{"compound": "tetragonal CdGeAs2 (100)/cubic CdS (100) heterostructure, fit 2", "method": "r²SCAN+rVV10 with dielectric-dependent hybrid r²SCAN band edges", "remark": "not checked against measurements", "barrier height for holes going from CdGeAs2 to CdS [eV]": 1.42, "barrier height for electrons going from CdS to CdGeAs2 [eV]": -0.73}
{"compound": "cubic CdTe (110)/scheelite-type CaZnF4 (101) heterostructure", "method": "r²SCAN+rVV10 with HSE06 band edges", "barrier height for holes going from CdTe to CaZnF4 [eV]": 4.85, "barrier height for electrons going from CaZnF4 to CdTe [eV]": -1.68}
{"compound": "tetragonal ZnGeAs2 (100)/tetragonal Sr2TiO4 (001) heterostructure", "method": "r²SCAN+rVV10 with HSE06 band edges", "barrier height for holes going from ZnGeAs2 to Sr2TiO4 [eV]": 3.07, "barrier height for electrons going from Sr2TiO4 to ZnGeAs2 [eV]": 0.553}
{"compound": "cubic ZnGa2O4 (100)/orthorhombic SrZrO3 (010) heterostructure", "method": "r²SCAN+rVV10 with HSE06 band edges", "barrier height for holes going from ZnGa2O4 to SrZrO3 [eV]": -1.21, "barrier height for electrons going from SrZrO3 to ZnGa2O4 [eV]": -2.10}
{"compound": "trigonal La2O2S (0001)/monoclinic AlNbO4 (001) heterostructure", "method": "r²SCAN+rVV10 with HSE06 band edges", "barrier height for holes going from La2O2S to AlNbO4 [eV]": 1.63, "barrier height for electrons going from AlNbO4 to La2O2S [eV]": 0.596}
{"compound": "tetragonal ZnSnP2 (100)/tetragonal CdSnP2 (100) heterostructure, fit 2", "method": "r²SCAN+rVV10 with HSE06 band edges", "remark": "not checked against measurements", "barrier height for holes going from ZnSnP2 to CdSnP2 [eV]": 0.06, "barrier height for electrons going from CdSnP2 to ZnSnP2 [eV]": 0.58}
{"compound": "tetragonal ZnSnP2 (100)/tetragonal InGaAs2 (001) [zincblende (100)] heterostructure", "method": "r²SCAN+rVV10 with dielectric-dependent hybrid r²SCAN band edges", "remark": "not checked against measurements", "barrier height for holes going from ZnSnP2 to InGaAs2 [eV]": -0.27, "barrier height for electrons going from InGaAs2 to ZnSnP2 [eV]": 0.92}
{"compound": "matlockite-type PbBrF (001)/cubic Si (110) heterostructure, fit 2", "method": "r²SCAN+rVV10 with HSE06 band edges", "barrier height for holes going from PbBrF to Si [eV]": -2.19, "barrier height for electrons going from Si to PbBrF [eV]": -0.0438}
{"compound": "P-3m1 CaMg2Bi2(0001) on I-42m Ag2BaGeS4(110)", "method": "r²SCAN+rVV10 with HSE06 band edges", "barrier height for holes going from CaMg2Bi2 to Ag2BaGeS4 [eV]": 1.48, "barrier height for electrons going from Ag2BaGeS4 to CaMg2Bi2 [eV]": 0.424}
{"compound": "P212121 KAs(001) on F-43m GaSb(110)", "method": "r²SCAN+rVV10 with HSE06 band edges", "barrier height for holes going from KAs to GaSb [eV]": 0.46, "barrier height for electrons going from GaSb to KAs [eV]": 1.19}
{"compound": "rhombohedral NiBr2 (0001)/InSe (0001) (P-6m2) heterostructure", "method": "r²SCAN+rVV10 with HSE06 band edges", "barrier height for holes going from NiBr2 to InSe [eV]": -1.44, "barrier height for electrons going from InSe to NiBr2 [eV]": 0.74}
{"compound": "F-43m ZnSe(110) on Fm-3m PbSe(100)", "method": "r²SCAN+rVV10 with HSE06 band edges", "barrier height for holes going from ZnSe to PbSe [eV]": -1.06}
{"compound": "tetragonal PbTiO3 (210)/tetragonal Cu2ZnSiTe4 (001) heterostructure", "method": "r²SCAN+rVV10 with HSE06 band edges", "barrier height for holes going from PbTiO3 to Cu2ZnSiTe4 [eV]": -1.45, "barrier height for electrons going from Cu2ZnSiTe4 to PbTiO3 [eV]": 0.52}
{"compound": "tetragonal Ba2SnO4 (001)/hexagonal perovskite Ba5Ta4O15 (0001) heterostructure", "method": "r²SCAN+rVV10 with HSE06 band edges", "barrier height for holes going from Ba2SnO4 to Ba5Ta4O15 [eV]": 0.934, "barrier height for electrons going from Ba5Ta4O15 to Ba2SnO4 [eV]": 1.01}
{"compound": "cubic AlP (110)/rhombohedral ZnPtF6 (01-12) heterostructure", "method": "r²SCAN+rVV10 with HSE06 band edges", "barrier height for holes going from AlP to ZnPtF6 [eV]": 2.12, "barrier height for electrons going from ZnPtF6 to AlP [eV]": 0.11}
{"compound": "orthorhombic ScAlN2 (100) [wurtzite (11-20)]/cubic CdTe (110) heterostructure", "method": "r²SCAN+rVV10 with HSE06 band edges", "barrier height for holes going from ScAlN2 to CdTe [eV]": -0.256, "barrier height for electrons going from CdTe to ScAlN2 [eV]": 2.66}
{"compound": "I-42d SiO2(110) on Fm-3m HfO2(110), fit 2", "method": "r²SCAN+rVV10 with HSE06 band edges", "barrier height for holes going from SiO2 to HfO2 [eV]": -1.45, "barrier height for electrons going from HfO2 to SiO2 [eV]": 0.944}
{"compound": "hexagonal ZnO (10-10)/α-CdP2 (010) heterostructure, fit 4", "method": "r²SCAN+rVV10 with HSE06 band edges", "barrier height for holes going from ZnO to CdP2 [eV]": -2.46, "barrier height for electrons going from CdP2 to ZnO [eV]": -2.06}
{"compound": "rock-salt NiO (100)/cubic Si (100) heterostructure", "method": "r²SCAN+rVV10 with HSE06 band edges", "barrier height for holes going from NiO to Si [eV]": -1.98, "barrier height for electrons going from Si to NiO [eV]": 1.53}
{"compound": "monoclinic ZnWO4 (110)/rhombohedral InF3 (10-14) heterostructure", "method": "r²SCAN+rVV10 with HSE06 band edges", "barrier height for holes going from ZnWO4 to InF3 [eV]": 1.58, "barrier height for electrons going from InF3 to ZnWO4 [eV]": -0.515}
{"compound": "cubic NaCl (100)/tetragonal LaOF (001) heterostructure", "method": "r²SCAN+rVV10 with HSE06 band edges", "barrier height for holes going from NaCl to LaOF [eV]": -1.38, "barrier height for electrons going from LaOF to NaCl [eV]": -1.08}
{"compound": "orthorhombic Bi2GeO5 (100)/orthorhombic Ta3N5 (110) heterostructure", "method": "r²SCAN+rVV10 with HSE06 band edges", "barrier height for holes going from Bi2GeO5 to Ta3N5 [eV]": -1.61}
{"compound": "tetragonal BiOF (001)/half-Heusler TaRuSb (110) heterostructure", "method": "r²SCAN+rVV10 with HSE06 band edges", "barrier height for holes going from BiOF to TaRuSb [eV]": -3.67}
{"compound": "cubic Cu3VS4 (100)/orthorhombic Rb2PtS2 (001) heterostructure", "method": "r²SCAN+rVV10 with HSE06 band edges", "barrier height for holes going from Cu3VS4 to Rb2PtS2 [eV]": -0.85, "barrier height for electrons going from Rb2PtS2 to Cu3VS4 [eV]": -1.26}